Calculated properties

[r²SCAN] Hf2Te (space group C2/m), at 600 K: median mean free path of heat-carrying phonons = 18 nm, v_median of heat-carrying phonons = 1.7 km/s, κ-weighted median phonon relaxation time = 9.4 ps
[r2SCAN+U] manganese orthogermanate (space group Pbam), at 600 K: median mean free path of heat-carrying phonons = 8.7 nm, v_median of heat-carrying phonons = 3.5 km/s, κ-weighted median phonon relaxation time = 2.0 ps
[r²SCAN] Ba2RuO2Se2 (space group C2/m), at 300 K: median mean free path of heat-carrying phonons = 24 nm, v_median of heat-carrying phonons = 2.0 km/s, κ-weighted median phonon relaxation time = 12 ps
[r2SCAN+rVV10] Rb2In2As2O (space group C2/m), at 300 K: median mean free path of heat-carrying phonons = 25 nm, v_median of heat-carrying phonons = 1.7 km/s, κ-weighted median phonon relaxation time = 13 ps
[r²SCAN] MnIrS3 (space group R-3), at 600 K: median mean free path of heat-carrying phonons = 35 nm, v_median of heat-carrying phonons = 2.4 km/s, κ-weighted median phonon relaxation time = 12 ps
[r²SCAN] Sc4SeS5 (space group C2/m), at 600 K: median mean free path of heat-carrying phonons = 12 nm, v_median of heat-carrying phonons = 2.6 km/s, κ-weighted median phonon relaxation time = 4.3 ps
[r²SCAN] PdPtS2 (space group Pmmm), at 300 K: median mean free path of heat-carrying phonons = 150 nm, v_median of heat-carrying phonons = 2.7 km/s, κ-weighted median phonon relaxation time = 52 ps
[r²SCAN] κ-Ga2O3 (space group Pna21), at 600 K: median mean free path of heat-carrying phonons = 8.9 nm, v_median of heat-carrying phonons = 3.1 km/s, κ-weighted median phonon relaxation time = 2.5 ps
[r²SCAN] KTe3O6F (space group R-3), at 300 K: median mean free path of heat-carrying phonons = 5.3 nm, v_median of heat-carrying phonons = 1.5 km/s, κ-weighted median phonon relaxation time = 3.4 ps